{"formula": "La2ZrS5", "sg": "C2/c", "xc": "r2SCAN", "magnetic moment [μB/atom]": 0.00}
{"formula": "CoNiGe2", "sg": "P4/mmm", "xc": "r2SCAN", "magnetic moment [μB/atom]": 0.23}
{"formula": "TbSc2Ni3Sb3", "sg": "I-4m2", "xc": "PBEsol", "remark": "4f moments left out", "magnetic moment [μB/atom]": 0.00}
{"formula": "ordered MgCr2Se0.5S3.5", "sg": "R3m", "xc": "r2SCAN", "magnetic moment [μB/atom]": 0.86}
{"formula": "LiMg4In", "sg": "Amm2", "xc": "r2SCAN", "magnetic moment [μB/atom]": 0.00}
{"formula": "K3Sr2As3", "sg": "I4cm", "xc": "r2SCAN+rVV10", "magnetic moment [μB/atom]": 0.00}
{"formula": "CsAg2PS4", "sg": "C2/c", "xc": "r2SCAN+rVV10", "magnetic moment [μB/atom]": 0.00}
{"formula": "VMnBC", "sg": "Cmcm", "xc": "r2SCAN", "magnetic moment [μB/atom]": 0.00}
{"formula": "Na2BeTiS4", "sg": "I-4", "xc": "r2SCAN", "magnetic moment [μB/atom]": 0.00}
{"formula": "HgO2", "sg": "C2/m", "xc": "optB86b-vdW", "magnetic moment [μB/atom]": 0.00}
{"formula": "LuZrOsCu", "sg": "P4/nmm", "xc": "r2SCAN", "magnetic moment [μB/atom]": 0.00}
{"formula": "ordered NaAlSe0.5S1.5", "sg": "Fmm2", "xc": "r2SCAN", "magnetic moment [μB/atom]": 0.00}
{"formula": "SrV2O6", "sg": "Cc", "xc": "r2SCAN", "magnetic moment [μB/atom]": 0.00}
{"formula": "LiCoMoCl6", "sg": "P312", "xc": "r2SCAN+rVV10", "magnetic moment [μB/atom]": 0.00}
{"formula": "TcAl2", "sg": "P-1", "xc": "r2SCAN", "magnetic moment [μB/atom]": 0.00}
{"formula": "ZrBeC", "sg": "P63/mmc", "xc": "r2SCAN", "magnetic moment [μB/atom]": 0.00}
{"formula": "FeCoB", "sg": "Ima2", "xc": "r2SCAN", "magnetic moment [μB/atom]": 1.24}
{"formula": "V3OsBe3", "sg": "P6mm", "xc": "PBE", "magnetic moment [μB/atom]": 0.00}
{"formula": "Ta3B8", "sg": "C2/m", "xc": "r2SCAN", "magnetic moment [μB/atom]": 0.00}
{"formula": "Cs4SnSeCl4", "sg": "C2/m", "xc": "r2SCAN+rVV10", "magnetic moment [μB/atom]": 0.00}
{"formula": "ScPtP", "sg": "Pnma", "xc": "r2SCAN+rVV10", "magnetic moment [μB/atom]": 0.00}
{"formula": "ordered Ni2Al2Sn0.5Si0.5", "sg": "P3m1", "xc": "PBE", "magnetic moment [μB/atom]": 0.00}
{"formula": "LiMn2FeO6", "sg": "R3", "xc": "HSE06", "magnetic moment [μB/atom]": 0.10}
{"formula": "CsCr2F6", "sg": "P-1", "xc": "r2SCAN+U", "remark": "the magnetic order is undecided", "magnetic moment [μB/atom]": 0.44}
{"formula": "BaZnTiO4", "sg": "Cc", "xc": "r2SCAN", "magnetic moment [μB/atom]": 0.00}
{"formula": "Cs3SbS2F4", "sg": "P1", "xc": "r2SCAN+rVV10", "magnetic moment [μB/atom]": 0.00}
{"formula": "AcPtH2", "sg": "R-3m", "xc": "r2SCAN", "magnetic moment [μB/atom]": 0.00}
{"formula": "RaPt", "sg": "Fm-3m", "xc": "r2SCAN", "magnetic moment [μB/atom]": 0.00}
{"formula": "TlBiS2", "sg": "R3m", "xc": "optB86b-vdW", "magnetic moment [μB/atom]": 0.00}
{"formula": "GaSCl", "sg": "P-421m", "xc": "PBE", "magnetic moment [μB/atom]": 0.00}
{"formula": "PdVSiO5", "sg": "Cmme", "xc": "r2SCAN+U", "magnetic moment [μB/atom]": 0.00}
{"formula": "Be2CrO3", "sg": "P42/mmc", "xc": "r2SCAN+U", "magnetic moment [μB/atom]": 0.00}